| Crystal | Symmetry | Theory | Result |
|---|---|---|---|
| tetragonal BaGeO₂S | P4/mmm | PBEsol | conventional cell volume 78.20 Å³; number of atoms in the cell 5 |
| orthorhombic B₄Ta₃Zr | Pmm2 | PBEsol | unit cell volume 92.62 Å³; number of atoms in the cell 8 |
| orthorhombic Al₂As₃Ga | C222 | PET-OMAD-S (machine-learned potential) | unit-cell volume 548.7 Å³; number of formula units Z 4 |
| NaPuO(AsO4) | C2/c | r2SCAN | conventional cell volume (Z = 4) 488.0 Å³; volume per atom 15.25 Å³ |
| hexagonal Ga₃Ru₂Sr | P6/mmm | MS2 | cell volume 108.7 Å³; number of atoms in the cell 6; volume per atom 18.11 Å³ |
| tetragonal Al₂MgTe₄ | P4̄2m | LDA | conventional cell volume 213.9 Å³; number of atoms in the cell 7 |
| CdHgSeTe | P3m1 | PET-OMat-S (machine-learned potential) | conventional cell volume (4 atoms) 134.2 Å³ |
| rhombohedral Li₅NaO₃ | R3̄m | r2SCAN | cell volume V (hexagonal axes, Z = 6) 529.2 Å³ |